Calculated properties

Calculations on V$_{10}$Si$_6$B (P$\bar{3}$1m) with r2SCAN+DMFT at 600 K with a fixed double counting yield a magnetic-ion contribution to the states at the poorer edge of the DMFT gap (0 if there is no gap or a wide band sets it) of 0.00 % and an electronic heat capacity coefficient by DMFT of 32 mJ/(mol K²).
Calculations on Ga$_5$O$_7$(OH) (P6$_3$mc) with DFT (r2SCAN) yield a C$_V$ at 50 K of 24 J/(mol K), a C$_V$ at 100 K of 83 J/(mol K), a C$_V$ at 200 K of 185 J/(mol K), a C$_V$ at 298 K of 246 J/(mol K), a C$_V$ at 600 K of 311 J/(mol K) and a C$_V$ at 1000 K of 330 J/(mol K).
Calculations on SrW$_4$O$_{12}$ (Im$\bar{3}$m) with r2SCAN+U yield a Fermi-level density of states of 0.17 per eV per atom, an unrenormalised electronic heat capacity coefficient of 6.6 mJ/(mol K²), a ρ of 7.41 g cm⁻³ and a DOS at E$_F$ with SOC of 0.16 per eV per atom.
With PBEsol+DMFT, we obtain for NaLiRu2O4 (Fdd2) a Sommerfeld coefficient γ of 16.024 mJ/(mol K²).